DFT results

Calculations on K2PtSeS in No. 15 with rev-vdW-DF2 yield a calculated band gap of 0.89 eV.